Within r²SCAN, a (10-10) film of RhPdAs (about 11 Å thick (on the ordered crystal's own axes), with Ni for the outermost Pd) is found to have a work function of 4.74 eV.

Within r²SCAN, BaAgO2 [P4/mmm] is found to have a shear modulus μ of 51 GPa and an elastic modulus of 129 GPa.

Within r²SCAN with HSE06 band edges, P vacancy in KSi2P3 [C2/c] (site 8f at 0.15 0.32 0.82, in the growth that favours it most) is found to have a formation energy (charge +1, Fermi level at VBM) of 1.20 eV, a formation energy (charge 0, Fermi level at VBM) of 1.94 eV and a formation energy (charge -1, Fermi level at VBM) of 3.09 eV.

Within r²SCAN+D4, Ge3Sb2Se6 [P3m1] is found to have a total magnetic moment per atom of 0.00 μ_B/atom.

Hg2Al [Cmmm] was studied in LDA, where its min. optical phonon freq. at Γ (imag. as negative) equals -57.50 1/cm.

Within r²SCAN, GdNbO4 [C2/c] is found to have a ΔEf of -3.41 eV atom⁻¹.

Within r²SCAN, Fe5As [C2/m] is found to have an avg. Bader vol. (Fe) of 11.5 Å^3 and an avg. Bader vol. (As) of 16.3 Å^3.

Within r²SCAN+rVV10, Ba(PF6)2 [P1] is found to have a bulk modulus of 20 GPa.

RhSbSe4 [C2/m] was studied in r²SCAN+rVV10, where its shear modulus μ equals 26.0 GPa, its elastic modulus equals 64.3 GPa, its lateral contraction ratio ν equals 0.24, its ρ_calc equals 6.34 g cm⁻³, its bulk modulus of elasticity equals 31.0 GPa and its universal anisotropic index equals 4.1.

a (14-50)-oriented La3Pt4 surface [R-3] (top layer Pt, then La) was studied in r²SCAN, where its surface energy σ equals 0.95 J/m^2.

Within r²SCAN, La2Au2Zn [C2/m] is found to have an imaginary dielectric function ε2 (interband only) at 3 eV of 6.3 and an imaginary dielectric function ε2 (interband only) at 5 eV of 7.7.

Within r²SCAN, Y3Ag2Al7 [R-3m] is found to have a DOS at EF of 0.35 per eV per atom.